1. Sr2MgBN3 [P4/mmm, no. 123]: DFT (r2SCAN) lowest Γ-point phonon frequency excluding acoustic modes (imaginary reported as negative) -209.5 1/cm
2. BaMgCu2 [R3m, no. 160]: hybrid DFT (HSE06) lowest Γ-point phonon frequency excluding acoustic modes (imaginary reported as negative) 54.19 1/cm
3. TiPtRu2 [P4/mmm, no. 123]: SOGGA lowest Γ-point phonon frequency excluding acoustic modes (imaginary reported as negative) 137.2 1/cm
4. Ga4C3 [R-3m], +0.8% biaxial strain in the (0001) plane: DFT (PBEsol) lowest Γ-point phonon frequency excluding acoustic modes (imaginary reported as negative) 93.61 1/cm
5. PbGeAs2 [I-42d, no. 122]: DFT (PBEsol) lowest Γ-point phonon frequency excluding acoustic modes (imaginary reported as negative) 29.44 1/cm
6. Ti2PtNiAl2 [P-6m2, no. 187]: SevenNet-l3i5 (machine-learned potential) lowest Γ-point phonon frequency excluding acoustic modes (imaginary reported as negative) 62.05 1/cm
7. Rb2TiCl2I4 [C2/m]: DFT (PBEsol) lowest Γ-point phonon frequency excluding acoustic modes (imaginary reported as negative) 15.09 1/cm
8. Ta2VMoGa2 [P-4m2, no. 115], in the Hf2VMoGa2 lattice: DFT (PBEsol) lowest Γ-point phonon frequency excluding acoustic modes (imaginary reported as negative) 50.79 1/cm
9. SrMn2P2 [P-3m1]: DFT (r2SCAN) (remark: doubtful: it relaxed to a cell whose proportions differ from the given one's by over 8%) lowest Γ-point phonon frequency excluding acoustic modes (imaginary reported as negative) 117.0 1/cm
10. TiGe [P-6m2]: hybrid DFT (HSE06) lowest Γ-point phonon frequency excluding acoustic modes (imaginary reported as negative) -52.83 1/cm
11. RbVBr6 [C2/m, no. 12], in the CsVBr6 lattice: DFT (r2SCAN) lowest Γ-point phonon frequency excluding acoustic modes (imaginary reported as negative) 24.64 1/cm
12. C10H4Br2N4S4 [P21/c, no. 14], under 4 GPa: HSE06+D3(BJ) lowest Γ-point phonon frequency excluding acoustic modes (imaginary reported as negative) 41.21 1/cm
13. Pb3ZnS4 [P4/mmm, no. 123]: hybrid DFT (HSE06) lowest Γ-point phonon frequency excluding acoustic modes (imaginary reported as negative) -150.9 1/cm
14. PdNiAuIn [Pmmm, no. 47], (001) in-plane biaxial strain of -1%: HSE03 lowest Γ-point phonon frequency excluding acoustic modes (imaginary reported as negative) 89.69 1/cm
15. InAl5As3Bi3 [P3m1, no. 156], in the InAl5As3Sb3 lattice: SevenNet-l3i5 (machine-learned potential) lowest Γ-point phonon frequency excluding acoustic modes (imaginary reported as negative) 18.28 1/cm
16. SnSi3 [Cm, no. 8], (001) biaxial strain, ε∥ = +3%, ε⊥ = 0: GFN1-xTB (tight binding) lowest Γ-point phonon frequency excluding acoustic modes (imaginary reported as negative) 50.31 1/cm